Computed values

At the r²SCAN level, rhombohedral RaAgF6 [#166] shows a width of hyperbolic range of 0.13 eV and a mean interband ε2 from 800 to 2500 nm of 0.00.
According to r²SCAN, monoclinic La2Mg6Ag [#12] has a width of hyperbolic range of 0.00 eV and a mean interband ε2 from 800 to 2500 nm of 42.
According to r²SCAN, tetragonal PdCu2Zn5 [#139] has a width of hyperbolic range of 0.00 eV and a mean interband ε2 from 800 to 2500 nm of 26.
According to r²SCAN, rhombohedral BaSr2Pt7B2 [#166] has a width of hyperbolic range of 0.00 eV and a mean interband ε2 from 800 to 2500 nm of 40.
At the r²SCAN level, hexagonal CaPdAl [#189] shows a width of hyperbolic range of 0.00 eV and a mean interband ε2 from 800 to 2500 nm of 41.
At the r²SCAN level, hexagonal Zr6GaP2 [#189] shows a width of hyperbolic range of 0.00 eV and a mean interband ε2 from 800 to 2500 nm of 33.
According to r2SCAN+rVV10, tetragonal CaIn2Bi5 [#139] has a width of hyperbolic range of 0.00 eV and a mean interband ε2 from 800 to 2500 nm of 59.
At the r²SCAN level, Sc4ZrCu [P4/mmm] shows a width of hyperbolic range of 0.00 eV and a mean interband ε2 from 800 to 2500 nm of 41.